Simulation summary

| Crystal | Symmetry | Theory | Lowest zone-centre optic phonon wavenumber calculated with PBEsol (negative when imaginary) [1/cm] | GGA-PBEsol frequency of the top Gamma-point phonon excluding the LO shift [1/cm] | PBEsol frequency of the softest cell-doubling mode (negative values denote imaginary modes) [1/cm] | GGA-PBEsol frequency of the leading phonon instability (negative, 0 if absent) [1/cm] | Maximum lattice vibrational frequency at the PBEsol level [1/cm] | Mean vibrational frequency calculated with the PBEsol functional [1/cm] |
|---|---|---|---|---|---|---|---|---|
| CoBe | Pm-3m | PBEsol, harmonic | 543 | 543 | 121 | 0 | 543 | 358 |